Zr6FeGa2 [P-62m] | DFT (r2SCAN) | smallest supercell area lattice-matched to diamond(001) within 2%: 133 Å² | in-plane strain ε at the optimal simple epitaxial match with diamond(001): 9.2 %
Mg2AgIn8 [P4/mmm] | DFT (r2SCAN) | Vzz(Mg): 0.27 ×10²¹ V/m² | ηQ(Mg): 0.00 | modulus of the magnesium nuclear quadrupole coupling e²Qq/h: 1.29 MHz | highest pure quadrupole resonance frequency of magnesium: 0.388 MHz